| compound | space group | functional | result |
|---|---|---|---|
| Zn3CdO4 | No. 221 | LDA | cell volume V 82.66 Å³; number of formula units Z 1 |
| Rb2AgRuCl6 | No. 12 | r²SCAN+rVV10 | cell volume V (20 atoms) 528.0 Å³ |